| Formula | Space group | Functional | Result |
|---|---|---|---|
| MgZrPdAg | F-43m | MS-B86bl | unit cell volume (Z = 4) 290.8 Å³ |
| RbNdS2 | R-3m, #166 | r2SCANh | unit cell volume (hexagonal axes) 354.0 Å³; number of formula units Z 3 |
| NaF | Pm-3m | DFT (PBE) | unit cell volume (2 atoms) 23.43 Å³ |
| ZnI2O6 | P2_1, #4 | PET-MAD-S 1.6 (machine-learned potential) | unit cell volume (18 atoms) 262.4 Å³ |
| Sn4Si3GeO16 | Imm2, #44 | DFT (PBE) | unit cell volume 504.3 Å³; number of formula units Z 2 |
| SmInS3 | Pmc2_1, #26 | HSE06 hybrid DFT | unit cell volume 232.3 Å³; number of atoms in the cell 10; volume per atom 23.23 Å³ |
| Sr2HfTiO6 | P4/mmm, #123 | CHGNet 0.3.0 (machine-learned potential) | unit cell volume 133.0 Å³; number of formula units Z 1; volume per atom 13.30 Å³ |
| Ti3C | Cmmm | MACE-MPA-0 (machine-learned potential) | unit cell volume (Z = 2) 113.8 Å³ |